1. TaW (Cmme): EAM (force field) volume of the conventional unit cell 134.5 Å³, number of atoms in the cell 8
2. SrLa2Nb2WO12 (C2/c): r2SCAN unit cell volume 1030 Å³, number of atoms in the cell 72, volume per atom 14.30 Å³
3. tetragonal V2Se8I (I422): RPBE unit-cell volume 1279 Å³, number of formula units Z 4
4. trigonal Zn3S2Se (P3m1): PBE+D3(BJ) cell volume V (Z = 2) 251.3 Å³
5. Ti2GaAl (P4/mmm): r2SCAN unit cell volume 62.84 Å³, number of atoms in the cell 4
6. A15 Zr3Au: LAK cell volume V (8 atoms) 174.9 Å³
7. tetragonal Rb2TeBr5Cl (I4): PBEsol unit cell volume 606.0 Å³, number of formula units Z 2
8. orthorhombic In2PAs (Pmn21): SevenNet-0+D3(BJ) (machine-learned potential) unit cell volume 214.1 Å³, number of formula units Z 2, volume per atom 26.76 Å³
9. FeNi2 (I41/amd): r2SCAN cell volume (Z = 8) 263.5 Å³
10. HgCd4SSe4 (R3m): Stillinger-Weber (force field) conventional cell volume (hexagonal axes) 815.5 Å³, number of formula units Z 3
11. cubic Cu2Ge (Fm-3m): PBEsol unit cell volume (Z = 4) 174.1 Å³
12. trigonal LiTlO (P3m1): rev-vdW-DF2 unit cell volume (Z = 1) 48.42 Å³, volume per atom 16.14 Å³
13. hexagonal Zr3Bi (P63/mmc): TPSS cell volume V (8 atoms) 181.9 Å³
14. monoclinic PbSn4SiO4(PO4)2 (P21): r2SCAN+rVV10 unit cell volume (40 atoms) 594.8 Å³
15. NiAs-type NbS (P63/mmc): r2SCAN+SOC conventional cell volume (Z = 2) 62.43 Å³
16. Be2CuAlTe4 (I-42m): PET-OMat-S (machine-learned potential) volume of the conventional unit cell 405.0 Å³, number of formula units Z 2
17. rhombohedral La4ZrSi2O12 (R-3): PBEsol unit cell volume (hexagonal axes) 663.9 Å³, number of formula units Z 3, volume per atom 11.65 Å³
18. triclinic FrRuCl4F2 (P-1): r2SCAN (remark: not the ground state) conventional cell volume 209.5 Å³, number of formula units Z 1, volume per atom 26.19 Å³
19. orthorhombic Ge2N2O (Cmc21): PBEsol volume of the conventional unit cell (Z = 4) 279.4 Å³
20. orthorhombic Rb3Ga2As2 (Immm): vdW-DF-cx unit cell volume (14 atoms) 443.7 Å³
21. orthorhombic InGa3As2P2 (Pmm2): WC unit-cell volume 183.2 Å³, number of formula units Z 1, volume per atom 22.90 Å³
22. tetragonal Sc2NbSb (P4/mmm): PBEsol conventional cell volume 81.77 Å³, number of formula units Z 1
23. orthorhombic CaSiN2 (Cmce): MACE-MPA-0 (machine-learned potential) unit cell volume 415.3 Å³, number of atoms in the cell 32
24. trigonal InGaNSb (P3m1): PBEsol cell volume (Z = 2) 158.6 Å³, volume per atom 19.82 Å³
25. tetragonal CdCrF4 (I4/mcm): PET-OMat-S (machine-learned potential) conventional cell volume (Z = 4) 321.9 Å³
26. LuAl2GaN4 (Cmmm): r2SCAN volume of the conventional unit cell (16 atoms) 160.0 Å³
27. trigonal Pt2Al3 (P-3m1): optB86b-vdW unit cell volume 80.53 Å³, number of formula units Z 1
28. tetragonal In3AuSb4 (P4/mmm): r2SCAN unit cell volume (Z = 1) 216.0 Å³, volume per atom 27.00 Å³
29. orthorhombic Ca2Fe2O5 (Ima2): HSE06 unit cell volume 446.0 Å³, number of atoms in the cell 36, volume per atom 12.39 Å³
30. triclinic Y16Bi15MnO48 (P1): r2SCAN conventional cell volume 1248 Å³, number of formula units Z 1
31. CaCeN2 (R-3m): r2SCAN conventional cell volume (hexagonal axes) 188.3 Å³, number of formula units Z 3, volume per atom 15.69 Å³
32. monoclinic Na2FeIO6 (P21/c): HSE06 cell volume 217.8 Å³, number of formula units Z 2